Calculated properties

Q: What does DFT (PBEsol) give for hcp cadmium (P6₃/mmc) (remark: doubtful: the k-mesh, or the interpolation on it, may be too coarse)?
A: The unit cell volume (2 atoms) is 41.31 Å³.

Task: estimate the r2SCAN meta-GGA result for orthorhombic LaTiO₃F (Cmc2₁).
Answer: volume of the unit cell 306.2 Å³ and number of formula units Z 4

Task: estimate the WC result for monoclinic Sr₂ScWS₃O₃ (Cm).
Answer: unit cell volume (Z = 2) 351.9 Å³

Q: What does r2SCAN meta-GGA give for BeIn2S4 (I-4)?
A: The conventional cell volume (14 atoms) is 312.8 Å³ and the volume per atom is 22.34 Å³.

Task: estimate the r2SCAN+rVV10 result for monoclinic YC₇I₂ (C2/m).
Answer: unit-cell volume (Z = 4) 693.2 Å³

Task: estimate the r2SCAN meta-GGA result for double perovskite barium lutetium tantalate.
Answer: unit cell volume (Z = 4) 589.6 Å³ and volume per atom 14.74 Å³

Task: estimate the HSE06 hybrid DFT result for tetragonal KGaTe₂ (I4̄2d).
Answer: volume of the unit cell 592.0 Å³ and number of formula units Z 4

Task: estimate the r2SCAN+rVV10 result for trigonal Ca₂MgBr₆ (P3̄1m).
Answer: cell volume V 273.8 Å³ and number of formula units Z 1

Task: estimate the r2SCAN meta-GGA result for orthorhombic KAg₃Cl₆ (Cmmm).
Answer: unit cell volume (20 atoms) 516.8 Å³

Task: estimate the DFT (PBEsol) result for orthorhombic AgCu₃ (Pmmm).
Answer: conventional cell volume (4 atoms) 50.99 Å³

Q: What does DFT-LDA give for rock-salt cesium fluoride (Fm3̄m)?
A: The volume of the unit cell is 196.8 Å³ and the number of formula units Z is 4.

Q: What does r2SCAN+rVV10 give for hexagonal ordered PdTe₁.₅S₀.₅ (P6₃mc)?
A: The volume of the unit cell (24 atoms) is 548.6 Å³.